[PBE] orthorhombic zirconium titanium vanadium nitride (Zr2Ti2VN5) (space group No. 71) (remark: not the ground state): net magnetic moment = 1.55 μB per formula unit
[PBEsol] rhombohedral Ta-Fe compound Ta3Fe5 (space group No. 155) (remark: another spin order may be lower): net magnetic moment = 5.78 μB per formula unit
[PBEsol] monoclinic K2MoO4(CO2) (space group No. 5): net magnetic moment = 0.00 μB per formula unit
[r2SCAN] cubic Sr-Au-Bi compound Sr2AuBi (space group No. 225): net magnetic moment = 0.00 μB per formula unit
[BLYP] MnFe2Ni9 (space group Cmmm) (remark: another spin order may be lower): net magnetic moment = 14.56 μB per formula unit
[r2SCAN] trigonal lithium osmium oxide (LiOs2O6) (space group No. 150): net magnetic moment = 0.01 μB per formula unit
[r2SCAN] orthorhombic calcium niobium oxide (Ca2NbO4) (space group No. 61): net magnetic moment = 0.00 μB per formula unit
[r²SCAN+U] rhombohedral Ni3Cr2V(PO4)6 (space group No. 146): net magnetic moment = 3.00 μB per formula unit
[r2SCAN] Li3InN2 (space group Ibam): net magnetic moment = 0.00 μB per formula unit
[r²SCAN+U] cubic thallium molybdenum fluoride (TlMo2F7) (space group No. 225): net magnetic moment = 0.00 μB per formula unit
[r²SCAN+rVV10] tetragonal rubidium copper chloride (RbCuCl2) (space group No. 140): net magnetic moment = 0.00 μB per formula unit
[r2SCAN] TaOs3 (space group Pm-3m): net magnetic moment = 0.00 μB per formula unit
[r2SCAN] RbFeSnO4 (space group P31c): net magnetic moment = 0.00 μB per formula unit
[r²SCAN+rVV10] monoclinic cesium silver iron telluride (CsAgFe2Te4) (space group No. 3): net magnetic moment = 0.00 μB per formula unit
[HSE06] orthorhombic silver palladium oxide (Ag2PdO2) (space group No. 65): net magnetic moment = 0.00 μB per formula unit
[RPBE] rhombohedral Pt-Pd-Ni compound PtPdNi4 (space group No. 166) (remark: another spin order may be lower): net magnetic moment = 2.16 μB per formula unit
[HSEsol] hexagonal rubidium potassium cadmium antimonide (RbK2Cd3Sb3) (space group No. 187): net magnetic moment = 0.00 μB per formula unit
[r2SCAN] tetragonal Ce3Ni2Ge2N3 (space group No. 139): net magnetic moment = 0.00 μB per formula unit
[r2SCAN] AgAu2F8 (space group P21/c): net magnetic moment = 1.00 μB per formula unit
[r2SCAN] Y2CuGe2O8 (space group Cm): net magnetic moment = 0.00 μB per formula unit
[PBEsol+SOC] EuHg (space group R-3m) (remark: another spin order may be lower): net magnetic moment = 7.27 μB per formula unit
[r2SCAN] Mg2FeCo5As2 (space group P4/mbm): net magnetic moment = 7.71 μB per formula unit
[r2SCAN] cubic Li-Mg-Au-Sn compound LiMgAuSn (space group No. 216): net magnetic moment = 0.00 μB per formula unit
[r2SCAN] trigonal rubidium erbium vanadium oxide (Rb3ErV2O8) (space group No. 164) (remark: not the ground state): net magnetic moment = 3.00 μB per formula unit